crystal; symmetry; method; result
SnSi3; C2/m; MACE-MPA-0 (machine-learned potential); "unit cell volume 379.0 Å³; number of formula units Z 4"
PdCu4Ag; F-43m; r2SCAN; "unit cell volume 314.8 Å³; number of atoms in the cell 24"
rhombohedral K2LaAu2Se2; R-3m; r2SCAN; "unit cell volume (hexagonal axes) 649.3 Å³; number of atoms in the cell 21; volume per atom 30.92 Å³"
hexagonal TiCrP; P-62m; LDA; "unit cell volume 108.7 Å³; number of atoms in the cell 9"